Computed values

At the MACE-MPA-0 (machine-learned potential) level, trigonal ZrNb3Al2C2 (space group P3m1) shows a unit cell volume of 122.9 Å³ and a number of atoms in the cell of 8.

At the r²SCAN+D3(BJ) level, trigonal Hf3TeSe5 (space group P31m) shows a unit cell volume of 237.8 Å³, a number of formula units Z of 1 and a volume per atom of 26.42 Å³.

At the PBEsol level, Cs (space group Im-3m) shows a unit cell volume of 216.7 Å³, a number of atoms in the cell of 2 and a volume per atom of 108.4 Å³.

According to PBEsol, Ba2Sr2As2O (space group I4/mmm) has a unit cell volume of 403.1 Å³ and a number of atoms in the cell of 14.